Calculated properties

Compound, Symmetry, Method, Result
C6H4Cu2N2S2, Ama2, r2SCAN+rVV10, H 1s electron count per atom (filled states) 0.6; band center ε_1s − E_VBM of occupied H states -7.22 eV; S 3p electron count per atom (filled states) 4.4; band center ε_3p − E_VBM of occupied S states -4.53 eV
AsSe2, P21, r2SCAN+rVV10, As 4s electron count per atom (filled states) 1.8; band center ε_4s − E_VBM of occupied As states -10.24 eV; As 4p electron count per atom (filled states) 2.8; Se 4p electron count per atom (filled states) 4.2; band center ε_4p − E_VBM of occupied Se states -2.60 eV